KNa2CrO4 (space group I-42m), (100) facet, 8.6-Å-thick slab by HSE06 → net moment 0.12 μB per atom